Hg2ZnSeTe2 (Cm) by Stillinger-Weber (force field) → lowest optical phonon frequency at Γ (imaginary shown as negative) 50.25 cm-1
tetragonal zinc titanium nitride (I$\bar{4}$2d, no. 122), +4.5% isotropic strain within the (001) plane by HSE06+BSE → E$_b$^exc of the direct-exciton ground state 0.243 eV, lowest optically allowed excitonic transition energy 3.256 eV, index of refraction at 589 nm (excitons included) 2.902
cubic silver antimonate (Fd$\bar{3}$m, no. 227), negative charge carriers (e⁻) by HSE06 + spin-orbit coupling → Seebeck coefficient (1e+18 cm⁻³ doping, 600 K) -413 μV/K, Seebeck coefficient (1e+19 cm⁻³ doping, 600 K) -221 μV/K, Seebeck coefficient (1e+20 cm⁻³ doping, 600 K) -74 μV/K
BaMgGa2 (P21/m) by DFT-r2SCAN → Bader volume averaged over Ba sites 32.4 Å^3, Bader volume averaged over Mg sites 8.7 Å^3, Bader volume averaged over Ga sites 36.6 Å^3
NiAuSn4 (P4/mmm) by DFT-r2SCAN → first-neighbor distance r(Ni–Sn) 2.74 angstrom, first-neighbor distance r(Au–Sn) 2.88 angstrom
hexagonal Mn$_3$MoN$_4$ (P6$_3$/mmc, no. 194) by DFT-r2SCAN → cell volume per atom 9.6 Å³/atom
triclinic C$_{12}$H$_8$F$_2$N$_2$O$_2$ (P$\bar{1}$, no. 2) by r2SCAN+rVV10 → nearest-neighbour spacing d(C–C) 1.38 angstrom
FrGdHgS3 (Cmcm, No. 63) by DFT-HSE06 → computed electronic band gap 2.93 eV
KBi3O4Cl2 (Cmcm) by DFT-r2SCAN → effective electron mass in the a direction 0.34 mₑ, effective mass of electrons along the crystallographic c axis 0.38 mₑ, conduction-band effective mass along b 1.0 mₑ
rhombohedral Al$_6$As$_3$GaP$_4$ (R3m, no. 160) by DFT-PBEsol → harmonic mean of the directional hole effective masses 0.328 mₑ
NbRhCu (I4mm) by DFT-r2SCAN → Nb 4d partial density of states at the Fermi level per eV per Nb atom 1.29, Rh 4d partial density of states at the Fermi level per eV per Rh atom 0.60, Cu 3d partial density of states at the Fermi level per eV per Cu atom 0.13
LiUF4 (C2/c) by DFT-HSE06 → largest magnitude of the magnetisation integrated over one U-centred atomic sphere 2.53 μB
orthorhombic S$_3$Sr$_2$Zn (Pnma, no. 62), missing S atom, 4c site (0.37, 0.25, 0.57) by DD-RSH-CAM (remark: further charges may be stable) → (2+/+) thermodynamic transition level above the valence band edge 2.22 eV, (2+/+) thermodynamic transition level below the conduction band edge 1.85 eV, (+/0) thermodynamic transition level above the valence band edge 2.39 eV, (+/0) thermodynamic transition level below the conduction band edge 1.68 eV
CuZn2TeO6 (P21/c) by r2SCAN+U → E$_{hull}$ 33 meV/atom, D$_{calc}$ 6.49 g/cm³, E$_{form}$ (SOC) -1.325 eV/atom
rhombohedral AsIn$_3$Na$_4$S$_8$ (R$\bar{3}$m, no. 166) by DFT-r2SCAN → electron effective mass in the ab plane 0.38 mₑ, effective mass of electrons along the crystallographic c axis 0.67 mₑ
monoclinic InS$_6$Sb$_3$ (P2$_1$/m, no. 11), negative charge carriers (e⁻) by r2SCAN + spin-orbit coupling → Seebeck coefficient (1e+18 cm⁻³ doping, 600 K) -591 μV/K, Seebeck coefficient (1e+19 cm⁻³ doping, 600 K) -392 μV/K, Seebeck coefficient (1e+20 cm⁻³ doping, 600 K) -192 μV/K, Seebeck coefficient (1e+21 cm⁻³ doping, 600 K) -67 μV/K
orthorhombic AgCl$_5$Na$_4$ (Immm, no. 71) by DFT-r2SCAN → r2SCAN band gap without spin-orbit coupling 3.33 eV
MoN(11$\bar{2}$0) (P6$_3$mc)/Cr$_2$AlC(0001) (P6$_3$/mmc) interface by r2SCAN+rVV10 → W$_{sep}$ 4.67 J/m^2, closest atomic contact across the interface 2.02 angstrom, contact potential difference -0.70 eV
quartz-type germanium dioxide, Ga incorporated on the Ge sublattice by r2SCAN with HSE06 band edges → full width at half maximum of the emission band at room temperature for electron capture at charge 0 0.70 eV
triclinic Ag$_2$Cl$_8$CuPu (P$\bar{1}$, no. 2) by r2SCAN+rVV10 shifted to the HSE06 gap → refractive index at 589 nm in a direction 46° from the b axis 1.24, n at 589 nm along the indicatrix axis 48° from the crystallographic c axis 2.38, n at 589 nm along the indicatrix axis 43° from the crystallographic c axis 2.64
tetragonal ordered PtSe$_{0.25}$S$_{0.75}$ (P$\bar{4}$m2, no. 115) by a search for surface states (r2SCAN) → computed in-gap extent of unoccupied surface states below the bulk CBM 0.00 eV, computed extension of filled surface states into the gap from the valence band edge 0.17 eV, computed total in-gap energy width of surface states 0.17 eV
tetragonal Ag$_2$GeTe$_4$Zn (I$\bar{4}$, no. 82), p-type transport by HSE06 + spin-orbit coupling → maximum power factor divided by relaxation time at room temperature with a Seebeck coefficient magnitude of at least 100 μV/K 4.6 ×10¹⁰ W/(m K² s)
trigonal GeSiSn (P$\bar{3}$m1, no. 164), +5.4% shear, axes [11$\bar{2}$0] and [1$\bar{1}$00] by DFT-HSE06 → lowest optical phonon frequency at Γ (imaginary shown as negative) 43.86 cm-1
amorphous Si$_{0.89}$Al$_{0.11}$O$_{1.184}$N$_{0.507}$ by a learned potential → mass density ρ$_m$ 2.578 g/cm³, atom density 77.355 atoms/nm³, average cation coordination 4.002
orthorhombic CoCuO$_4$Pd (Imma, no. 74), T = 300 K by r2SCAN+U → upper cut-off frequency enclosing 50% of the integrated spectral thermal conductivity κ(ω) for 100 nm grains 97 cm-1, upper cut-off frequency enclosing 90% of the integrated spectral thermal conductivity κ(ω) for 100 nm grains 299 cm-1
monoclinic C$_{10}$H$_6$N$_4$O$_4$ (P2$_1$/c, no. 14) by r2SCAN+rVV10 shifted to the HSE06 gap → absorption threshold for vertical transitions at α = 1 μm⁻¹ 3.09 eV, computed absorption onset relative to the band gap 0.00 eV, absorption threshold for vertical transitions at α = 10 μm⁻¹ 3.35 eV, direct optical absorption coefficient α at λ = 589 nm 0.00 per μm, ideal solar conversion efficiency of a 0.5 micron thick PV cell without phonon-assisted absorption 3.5 %
NbN(100) (Fm$\bar{3}$m)/BeS(100) (F$\bar{4}$3m) interface by r2SCAN+rVV10 → closest atomic contact across the interface 1.61 angstrom, interface dipole (ID) -0.94 eV
monoclinic Bi$_5$Ir$_2$O$_{12}$ (C2/m, no. 12) by DFT-r2SCAN → computed electronic band gap 0.00 eV
monoclinic HO$_8$Se$_2$TlU (P2$_1$/c, no. 14) by DFT-r2SCAN → U 5f electron count per atom (filled states) 2.6, occupied U 5f band centre relative to the VBM -1.83 eV, H 1s electron count per atom (filled states) 0.3, occupied H 1s band centre relative to the VBM -6.71 eV, Se 4p electron count per atom (filled states) 2.1, occupied Se 4p band centre relative to the VBM -4.65 eV
hexagonal La$_2$NiP$_2$Pt (P$\bar{6}$m2, no. 187) by DFT-r2SCAN → formation energy per atom -1.40 eV/atom
orthorhombic BaNi$_2$Zn$_3$ (Cmcm, no. 63) by DFT-r2SCAN → maximum ρλ over the transport axes 21.2 ×10⁻¹⁶ Ω m²
wolframite-type gallium niobate by DFT-r2SCAN → conduction-band density-of-states effective mass 2.1 mₑ, conduction-band effective DOS at room temperature 7.5e+19 cm^-3, energy separation to the next conduction band 0.00 eV, hole effective mass m$_h$* 2.6 mₑ, hole DOS mass m$_{dh}$ 5.8 mₑ, effective density of states in the valence band at room temperature 3.5e+20 cm^-3